Computed values

crystal & symmetry & functional & net magnetic moment [μB/formula unit] \\
\hline
Sn$_{12}$HgSe$_{24}$ & R$\bar{3}$, no. 148 & DFT (PBEsol) & 0.00 \\